HISS+SOC predicts that Ba2TcH7 (Cm, monoclinic) has a unit cell volume of 281.1 Å³, a number of formula units Z of 2 and a volume per atom of 14.06 Å³.

r2SCAN meta-GGA predicts that Sr2Au3In4Bi (P-4m2, tetragonal) has a cell volume V of 264.7 Å³ and a number of formula units Z of 1.

HSE06 hybrid DFT gives SrLiSF (P4/nmm, tetragonal) a cell volume V (Z = 2) of 140.5 Å³.

SCAN gives TaRh (P4/nmm, tetragonal) a unit cell volume of 63.19 Å³, a number of formula units Z of 2 and a volume per atom of 15.80 Å³.

AM05 predicts that CaPd2AgZn2 (P-3m1, trigonal) has a unit cell volume of 106.4 Å³ and a number of formula units Z of 1.

PET-OMAD-S (machine-learned potential) gives In2O (Pn-3m) a volume of the unit cell (6 atoms) of 128.6 Å³.

r2SCAN meta-GGA gives Fe2Si (P-3m1, trigonal) a conventional cell volume of 63.36 Å³ and a number of formula units Z of 2.

HSE06 hybrid DFT gives Ba2AlTaO6 (P-3m1, trigonal) a unit cell volume of 391.8 Å³, a number of formula units Z of 3 and a volume per atom of 13.06 Å³.

r2SCAN+U gives CuTa2O6 (Immm, orthorhombic) a unit cell volume of 426.2 Å³ and a number of formula units Z of 4.

SevenNet-0 (machine-learned potential) predicts that CrO (P42/mmc, tetragonal) (remark: not the ground state) has a unit-cell volume (Z = 2) of 50.12 Å³.

BEEF-vdW predicts that LaCuAl4Ge2 (R-3m) has a volume of the conventional unit cell (hexagonal axes) of 486.1 Å³, a number of atoms in the cell of 24 and a volume per atom of 20.26 Å³.

DFT (PBEsol) predicts that HfMoN2 (P-6m2) has a volume of the unit cell of 42.28 Å³ and a number of atoms in the cell of 4.

RPBE predicts that 4H-Ge (P63/mmc, hexagonal) has a cell volume (8 atoms) of 196.1 Å³ and a volume per atom of 24.52 Å³.

r2SCAN+rVV10 gives Hg2Br3Cl (Pmc21, orthorhombic) a cell volume V of 367.4 Å³ and a number of formula units Z of 2.

PET-OMat-S (machine-learned potential) predicts that HfTi3Rh4Si4 (Pm, monoclinic) has a unit cell volume (12 atoms) of 178.8 Å³.

DFT (PBE) predicts that Pb3Zn3TeS2Se3 (P31m) has a cell volume V (12 atoms) of 362.6 Å³.

vdW-DF-cx predicts that GaCl3 (C2/m, monoclinic) has a unit-cell volume of 485.3 Å³ and a number of atoms in the cell of 16.

DFT (PBEsol) predicts that YNbO4 (I-4m2, tetragonal) has a volume of the unit cell of 174.2 Å³, a number of atoms in the cell of 12 and a volume per atom of 14.51 Å³.

SevenNet-0 (machine-learned potential) gives Ti2CoAl3 (R-3m) a unit cell volume (hexagonal axes, 18 atoms) of 268.4 Å³.

PET-OMat-S (machine-learned potential) predicts that TiCuCoAl (P4mm, tetragonal) has a unit cell volume (4 atoms) of 52.55 Å³.

PET-OMat-S (machine-learned potential) gives Au2Bi3 (P63/mmc, hexagonal) a cell volume of 280.1 Å³ and a number of formula units Z of 2.

r2SCAN meta-GGA gives LuFe2ScO6 (P3, trigonal) a unit-cell volume (30 atoms) of 344.4 Å³.

HSE06 hybrid DFT predicts that Ti3C2 (P-3m1, trigonal) has a unit cell volume (5 atoms) of 59.42 Å³.

DFT (PBEsol) predicts that In3AsSb2 (P-3m1, trigonal) has a conventional cell volume (Z = 1) of 155.1 Å³ and a volume per atom of 25.85 Å³.